At the BKS (force field) level, SiO2 [C2221] shows a unit-cell volume of 355.6 Å³ and a number of atoms in the cell of 24. At the DFT (PBEsol) level, GdBi2O4Cl [P4/mmm, No. 123] shows a unit-cell volume of 132.7 Å³ and a number of formula units Z of 1. At the SevenNet-l3i5 (machine-learned potential) level, manganese nickel bismuth phosphide (Mn3Ni3BiP2) [P-6, No. 174] shows a unit-cell volume (9 atoms) of 120.9 Å³. At the DFT (PBE) level, InGa2Al5N8 [P-42m] shows a unit-cell volume (16 atoms) of 184.2 Å³ and a volume per atom of 11.51 Å³. According to DFT (PBEsol), Co3Al2GeO8 [Imm2] has a unit-cell volume of 268.1 Å³ and a number of formula units Z of 2. According to r²SCAN+U, KMnClF2 [P4/mmm, No. 123] has a unit-cell volume of 91.60 Å³ and a number of atoms in the cell of 5. At the DFT (PBEsol) level, Ti3Pb [P63/mmc] shows a unit-cell volume of 143.4 Å³ and a number of atoms in the cell of 8. According to DFT (PBEsol), CuGePSe [R3m, No. 160] has a unit-cell volume (hexagonal axes, Z = 3) of 241.2 Å³.